1. C11b Cr2Al in I4/mmm, #139, +0.5% [001] uniaxial strain: PBEsol+DMFT electronic heat capacity coefficient γ 9.858 mJ/(mol K²)
2. GaTaO4 in C2/m: r2SCAN vibrational entropy (50 K) 6.0 J/(mol K), vibrational entropy (100 K) 25.2 J/(mol K), vibrational entropy (200 K) 71.4 J/(mol K), vibrational entropy (298 K) 111.0 J/(mol K), vibrational entropy (600 K) 199.2 J/(mol K), vibrational entropy (1000 K) 271.2 J/(mol K)
3. La2CuIn8 in P4/mmm, #123: r2SCAN energy above hull 17 meV/atom, cohesive energy 3.25 eV/atom, states at Fermi level 0.41 per eV per atom, unenhanced Sommerfeld coefficient 10.6 mJ/(mol K²), density 7.48 g/cm³
4. Cr2CoIr5 in Amm2, #38: r2SCAN energy above hull 56 meV/atom, cohesive energy 6.08 eV/atom, states at Fermi level 0.76 per eV per atom, unenhanced Sommerfeld coefficient 14.40 mJ/(mol K²), density 17.39 g/cm³, formation energy with spin-orbit coupling -0.166 eV/atom
5. Ca3La2Mg4 in P-3m1, #164: r2SCAN energy above hull 49 meV/atom, cohesive energy 2.39 eV/atom, states at Fermi level 0.91 per eV per atom, unenhanced Sommerfeld coefficient 19.35 mJ/(mol K²), density 2.78 g/cm³
6. Zr2NbCo2 in Immm, #71: r2SCAN energy above hull 114 meV/atom, cohesive energy 5.59 eV/atom, states at Fermi level 0.81 per eV per atom, unenhanced Sommerfeld coefficient 9.50 mJ/(mol K²), density 7.75 g/cm³
7. NaTlAc2Te4 in P2/m, #10: r2SCAN+rVV10 vibrational entropy (50 K) 92.0 J/(mol K), vibrational entropy (100 K) 200.8 J/(mol K), vibrational entropy (200 K) 329.6 J/(mol K), vibrational entropy (298 K) 408.0 J/(mol K), vibrational entropy (600 K) 546.4 J/(mol K), vibrational entropy (1000 K) 648.0 J/(mol K)
8. Ti3Pd6Sn in P-1, #2: r2SCAN energy above hull 77 meV/atom, cohesive energy 4.76 eV/atom, states at Fermi level 0.57 per eV per atom, unenhanced Sommerfeld coefficient 13.4 mJ/(mol K²), density 9.54 g/cm³, formation energy with spin-orbit coupling -0.569 eV/atom